Simulation summary

r2SCAN+rVV10 with HSE06 band edges run on rhombohedral Ti8C5(01-12)/tetragonal Sr3Ti2O7(001) interface (remark: this method failed a lab check: a barrier's change between two metals on one substrate) finished: n-type Schottky barrier = -0.14 eV, p-type Schottky barrier = 3.60 eV
r2SCAN+rVV10 run on amorphous Si-Al-Hf-O-N (cation ratio Si:Al:Hf = 40:31:29, N/(N+O) = 0.5) (remark: a learned potential made the glass; this method failed its lab check; its conductivities tend to be low) finished: Allen–Feldman thermal conductivity κ_AF at T = 600 K = 1.06 W/(m·K)